DFT results

## C₁₄H₁₀N₂ (P2₁/c, #14)
HSE06+D3(BJ) results
cell volume V: 475.7 Å³
number of formula units Z: 2

## W₃LiCsO₉ (P6̄m2, #187)
r²SCAN results
cell volume V: 186.8 Å³
number of formula units Z: 1

## RhMgSrBa (R3m, #160)
r²SCAN+rVV10 results
cell volume V (hexagonal axes, 12 atoms): 435.8 Å³

## V₂Tm₂O₇ (P1̄, #2)
r²SCAN+U results
cell volume V: 308.0 Å³
number of formula units Z: 2

## Bi₂Li₅Cs (P3m1, #156)
PET-MAD-S 1.6 (machine-learned potential) results
cell volume V (8 atoms): 228.8 Å³

## ZnCa₂NAs (P2₁/m, #11)
r²SCAN results
cell volume V: 196.6 Å³
number of atoms in the cell: 10

## CuPt-type GaInP₂
r²SCAN results
cell volume V (hexagonal axes): 275.5 Å³
number of atoms in the cell: 12
volume per atom: 22.96 Å³

## Cu₂MgCe₂ (P4/mbm, #127)
r²SCAN results
cell volume V: 234.2 Å³
number of atoms in the cell: 10
volume per atom: 23.42 Å³

## Ir₂LaGeSi (I4mm, #107)
r²SCAN results
cell volume V: 181.7 Å³
number of atoms in the cell: 10

## 1T-Ta₂CS₂
r²SCAN+rVV10 results
cell volume V: 80.10 Å³
number of formula units Z: 1
volume per atom: 16.02 Å³

## Rh₂SrBP (I4mm, #107)
r²SCAN+rVV10 results
cell volume V (Z = 2): 168.0 Å³
volume per atom: 16.80 Å³

## Rh₂Ti (Cmmm, #65)
GAM results
cell volume V (12 atoms): 175.7 Å³
volume per atom: 14.64 Å³

## PtLaBa (P4/nmm, #129)
PET-MAD-S 1.6 (machine-learned potential) results
cell volume V: 203.9 Å³
number of atoms in the cell: 6

## Sn₂TiVC₄ (P3m1, #156)
optPBE-vdW results
cell volume V: 116.8 Å³
number of formula units Z: 1
volume per atom: 14.59 Å³

## ZnCoMn₂ (Fm3̄m, #225)
r²SCAN results
cell volume V: 207.0 Å³
number of atoms in the cell: 16

## MoVAs₄ (Cm, #8)
r²SCAN results
cell volume V (Z = 2): 198.7 Å³

## Ba₂NaKBr₆ (R3, #146)
GGA-PBEsol results
cell volume V (hexagonal axes): 1150 Å³
number of formula units Z: 3
volume per atom: 38.34 Å³

## Mn₂HfO₃ (P6̄2c, #190)
r²SCAN+rVV10 results
cell volume V (Z = 2): 137.7 Å³

## WMgPb₂O₆ (Fm3̄m, #225)
r²SCAN results
cell volume V (Z = 4): 506.0 Å³

## AlLiO₂ (C2/c, #15)
r²SCAN results
cell volume V (32 atoms): 249.6 Å³

## Ta2NO7 (C2/m)
r²SCAN+rVV10 results
cell volume V (Z = 8): 1167 Å³

## MnTbSi₂ (Cmcm, #63)
r²SCAN results
cell volume V (16 atoms): 269.3 Å³

## NiVScB₆ (Pmma, #51)
r²SCAN results
cell volume V: 150.7 Å³
number of atoms in the cell: 18
volume per atom: 8.370 Å³

## LaI3 (P63/m)
GGA-PBEsol results
cell volume V (Z = 2): 303.8 Å³

## Sc3ZnN (Pm-3m)
r²SCAN results
cell volume V: 84.40 Å³
number of atoms in the cell: 5

## TiHf₃N₄ (Pm3̄m, #221)
PET-OMAD-S (machine-learned potential) results
cell volume V: 87.22 Å³
number of formula units Z: 1

## TaZnPd6 (P-6m2)
GGA-PBEsol results
cell volume V (Z = 1): 116.9 Å³

## MgLi₂ (Cmcm, #63)
MEAM (force field) results
cell volume V (Z = 4): 248.2 Å³

## GdBi2O4Br (P4/mmm)
HSE06 results
cell volume V (Z = 1): 141.3 Å³

## GaInAs₂ (Pmm2, #25)
r²SCAN results
cell volume V: 84.18 Å³
number of formula units Z: 1

## B2 AuSc
LDA results
cell volume V: 36.54 Å³
number of formula units Z: 1
volume per atom: 18.27 Å³

## Ga₃SrTe₄ (P3̄m1, #164)
r²SCAN+rVV10 results
cell volume V: 546.2 Å³
number of atoms in the cell: 16
volume per atom: 34.14 Å³